Simulation summary

I₈Mn₂Pt (C2/m, No. 12) was studied in r2SCAN+U+rVV10, where its zz component of the Mn electric-field-gradient tensor in its principal axis system equals 3.02 ×10²¹ V/m², its (V_xx − V_yy)/V_zz at the Mn site equals 0.71, its magnitude of e²qQ/h at the Mn site equals 24.1 MHz and its highest Mn NQR frequency equals 6.69 MHz.
K2TlCrBr6 (P21/c) was studied in r2SCAN+U+rVV10, where its zz component of the K electric-field-gradient tensor in its principal axis system equals -1.01 ×10²¹ V/m², its (V_xx − V_yy)/V_zz at the K site equals 0.71, its magnitude of e²qQ/h at the K site equals 1.47 MHz, its highest K NQR frequency equals 0.796 MHz, its zz component of the Tl electric-field-gradient tensor in its principal axis system equals 3.32 ×10²¹ V/m² and its (V_xx − V_yy)/V_zz at the Tl site equals 0.57.
Co₄CuNb (F4̄3m, No. 216) was studied in r2SCAN, where its zz component of the Nb electric-field-gradient tensor in its principal axis system equals 0.00 ×10²¹ V/m², its zz component of the Co electric-field-gradient tensor in its principal axis system equals -4.53 ×10²¹ V/m², its (V_xx − V_yy)/V_zz at the Co site equals 0.00, its magnitude of e²qQ/h at the Co site equals 46.1 MHz, its highest Co NQR frequency equals 9.87 MHz and its zz component of the Cu electric-field-gradient tensor in its principal axis system equals 0.00 ×10²¹ V/m².
BiNO₅Pb (Cm, No. 8) was studied in r2SCAN+rVV10, where its zz component of the Pb electric-field-gradient tensor in its principal axis system equals -12.9 ×10²¹ V/m², its (V_xx − V_yy)/V_zz at the Pb site equals 0.39, its zz component of the Bi electric-field-gradient tensor in its principal axis system equals -32.1 ×10²¹ V/m², its (V_xx − V_yy)/V_zz at the Bi site equals 0.23, its magnitude of e²qQ/h at the Bi site equals 327 MHz and its highest Bi NQR frequency equals 54.3 MHz.
Within r2SCAN, B₄IrY (Pbam, No. 55) is found to have a zz component of the Y electric-field-gradient tensor in its principal axis system of 1.31 ×10²¹ V/m² and a (V_xx − V_yy)/V_zz at the Y site of 0.52.
Within r2SCAN+rVV10, AlBa₂Bi₂ (Ibam, No. 72) is found to have a zz component of the Ba electric-field-gradient tensor in its principal axis system of -1.89 ×10²¹ V/m², a (V_xx − V_yy)/V_zz at the Ba site of 0.75, a magnitude of e²qQ/h at the Ba site of 10.8 MHz, a highest Ba NQR frequency of 5.89 MHz, a zz component of the Al electric-field-gradient tensor in its principal axis system of -0.13 ×10²¹ V/m² and a (V_xx − V_yy)/V_zz at the Al site of 0.76.
Within r2SCAN+rVV10, Br₆CsSc₂ (C2/m, No. 12) is found to have a zz component of the Cs electric-field-gradient tensor in its principal axis system of -7.60 ×10²¹ V/m², a (V_xx − V_yy)/V_zz at the Cs site of 0.18, a magnitude of e²qQ/h at the Cs site of 0.631 MHz, a highest Cs NQR frequency of 0.135 MHz, a zz component of the Sc electric-field-gradient tensor in its principal axis system of 2.14 ×10²¹ V/m² and a (V_xx − V_yy)/V_zz at the Sc site of 0.31.
CuPd₈Si₂ (C2/m, No. 12) was studied in r2SCAN, where its zz component of the Cu electric-field-gradient tensor in its principal axis system equals -1.33 ×10²¹ V/m², its (V_xx − V_yy)/V_zz at the Cu site equals 0.46, its magnitude of e²qQ/h at the Cu site equals 7.09 MHz, its highest Cu NQR frequency equals 3.67 MHz, its zz component of the Si electric-field-gradient tensor in its principal axis system equals -0.75 ×10²¹ V/m² and its (V_xx − V_yy)/V_zz at the Si site equals 0.89.